At the r2SCAN+rVV10 level, BaCaHgSb2 (Cmc2_1) shows a mean Bader charge (Ba) of 1.32 e, a mean Bader charge (Ca) of 1.40 e, a mean Bader charge (Hg) of -0.39 e and a mean Bader charge (Sb) of -1.16 e.
According to r2SCAN meta-GGA, interstitial Zr diffusion in β-gallium sesquioxide (net charge +4) (remark: In r2SCAN a form with the displaced host atom further from the guest, or the host further rearranged, lies up to 0.2 eV below the lowest compact form; this method missed its lab check) has a migration barrier (along [0 1 0]) of 1.42 eV.
According to r2SCAN+rVV10, ordered In0.5Al0.5Se (P-1) has an electrons per atom (filled shells, In 5s) of 1.7, a band centre from the valence band top (filled shells, In 5s) of -3.37 eV, an electrons per atom (filled shells, In 5p) of 1.1, an electrons per atom (filled shells, Al 3p) of 1.7, an electrons per atom (filled shells, Se 4p) of 4.6 and a band centre from the valence band top (filled shells, Se 4p) of -3.04 eV.
At the r2SCAN meta-GGA level, RbBeVSe3 (Cmcm) shows a calculated band gap of 0.36 eV.
According to r2SCAN+SOC, Mo2SnP (Pmn2_1) has a calculated band gap of 0.00 eV.
At the r2SCAN with HSE06 band edges level, the point defect Sr_Ag in K2Ag4S3 (C2/m) (Wyckoff position 4i (0.48, 0, 0.87), at the chemical potential limit that most favours the defect) shows a formation energy with Fermi level in mid gap of 1.46 eV.
According to r2SCAN meta-GGA, CsAgRhF6 (P312) has an electron mass (in the ab plane) of 31 m_e.
At the DFT (PBEsol) level, Cs2ScBiTe4 (P2/m) shows a volume of 37.2 Å³/atom.
According to r2SCAN meta-GGA, HfPd2Zn3 (P6/mmm) has a shear modulus of 57.2 GPa, a Young's modulus of 152 GPa, a Poisson ratio of 0.33, a density of 10.4 g/cm³, a hydrostatic bulk modulus of 149 GPa and a universal anisotropy index of 0.15.
At the MACE-MPA-0 (machine-learned potential) level, Sc2CSb (P63/mmc) shows a lowest optical phonon at the zone centre (negative if imaginary) of 57.89 cm⁻¹.
According to r2SCAN meta-GGA, BaAu6Ga2Ge2 (P-1) has an electrons per atom (filled shells, Ba 5p) of 6.0, a band centre from the Fermi level (filled shells, Ba 5p) of -14.61 eV, an electrons per atom (filled shells, Au 5d) of 9.6, a band centre from the Fermi level (filled shells, Au 5d) of -5.11 eV, an electrons per atom (filled shells, Ga 4s) of 1.3 and a band centre from the Fermi level (filled shells, Ga 4s) of -7.21 eV.
At the r2SCAN meta-GGA level, Ti2Mn2Ir2GeSi (P-4m2) shows a quadrupole coupling size (Ge) of 0.984 MHz, a highest NQR line (Ge) of 0.164 MHz and a field gradient's asymmetry (Si) of 0.00.
According to r2SCAN meta-GGA, Nb4Mo2Ga3C3 (C2/c) has an electrons per atom (filled shells, Ga 4p) of 2.1, a band centre from the Fermi level (filled shells, Ga 4p) of -3.25 eV, an electrons per atom (filled shells, C 2p) of 3.1 and a band centre from the Fermi level (filled shells, C 2p) of -5.13 eV.
According to r2SCAN meta-GGA, YMg5Ni2 (Immm) has a field gradient Vzz (Y) of 8.96 ×10²¹ V/m², a field gradient's asymmetry (Y) of 0.06, a field gradient Vzz (Ni) of -0.99 ×10²¹ V/m², a field gradient's asymmetry (Ni) of 0.86, a quadrupole coupling size (Ni) of 3.86 MHz and a highest NQR line (Ni) of 2.16 MHz.
At the r2SCAN + spin-orbit coupling level, DyMoB4 (Pbam) (remark: The undoped crystal's own electrons and holes change the coefficient by 10 μV/K or more up to 10¹⁸ per cm³ at 300 K, up to 10¹⁹ at 600 K and up to 10²⁰ at 900 K, and the second set's often at heavier doping and lower temperature too. Those values, of which some even have their sign reversed, hang on the gap, and on giving electrons and holes the same relaxation time. r2SCAN usually makes a gap too narrow. In the DFT code and without spin-orbit coupling, HSE06 gives these bands a gap of 0.49 eV) shows a undoped conductivity over relaxation time (300 K) of 0.018 ×10¹⁸ per Ω m s, a undoped conductivity over relaxation time (600 K) of 0.93 ×10¹⁸ per Ω m s and a undoped conductivity over relaxation time (900 K) of 4.1 ×10¹⁸ per Ω m s.
According to r2SCAN meta-GGA, Ba3Pd3Zn2 (Cmcm) has a resistivity times mean free path along worst axis of 44.9 ×10⁻¹⁶ Ω m².